At the rVV10 level, ZnGeN2 in P-6m2 shows a cell volume of 55.31 Å³ and a number of formula units Z of 1.
At the DFT-PBEsol level, beta-BaHfP2O8 shows a cell volume of 178.6 Å³ and a number of formula units Z of 1.
At the DFT (r2SCAN) level, Cu5Sn in Cmmm shows a volume of the conventional unit cell (12 atoms) of 157.7 Å³.
According to DFT-PBE, WMoGeSi3 in Amm2 has a unit-cell volume of 168.7 Å³ and a number of formula units Z of 2.
According to r2SCAN+U, ScCm7Mo6O30 in R-3 has a unit cell volume (hexagonal axes, 132 atoms) of 1778 Å³.
At the DFT (r2SCAN) level, ScTiCu4Al2 in P4/mmm shows a unit cell volume (8 atoms) of 111.6 Å³.
According to DFT-PBEsol, AgMn2GaSe4 in I-42m (remark: not the ground state) has a unit-cell volume (Z = 2) of 387.9 Å³.
According to DFT (r2SCAN), lithiated spinel LiTiO2 has a unit-cell volume (Z = 16) of 576.6 Å³ and a volume per atom of 9.010 Å³.
At the r2SCAN+rVV10 level, In3SbS2 in Pmn2_1 shows a volume of the conventional unit cell (12 atoms) of 295.2 Å³ and a volume per atom of 24.60 Å³.
According to PET-MAD-S 1.6 (machine-learned potential), CuIn3 in Pm-3m has a cell volume of 85.59 Å³ and a number of formula units Z of 1.
According to PET-OMAD-S (machine-learned potential), AlBAs2 in P-4m2 has a unit cell volume (4 atoms) of 72.18 Å³ and a volume per atom of 18.04 Å³.
At the optPBE-vdW level, InGaAsSb in P4mm shows a cell volume of 110.2 Å³ and a number of formula units Z of 1.